First-principles data

Crystal  Space group  Method  Result
ordered Cs1.5Na0.5Te  Ibam  r²SCAN+rVV10  energy above hull 47 meV/atom; cohesive energy 2.61 eV/atom; density 3.97 g/cm³; formation energy with spin-orbit coupling -1.198 eV/atom
Ca2H2Te  I4/mmm  r²SCAN  energy above hull 20 meV/atom; cohesive energy 3.38 eV/atom; density 3.68 g/cm³; formation energy with spin-orbit coupling -1.150 eV/atom
Ra2PbThO6  R-3  r²SCAN  energy above hull 8 meV/atom; cohesive energy 5.61 eV/atom; density 9.32 g/cm³; formation energy with spin-orbit coupling -2.711 eV/atom
K2MnBr2F2  I4/mmm  r²SCAN+U  energy above hull 28 meV/atom; density 3.52 g/cm³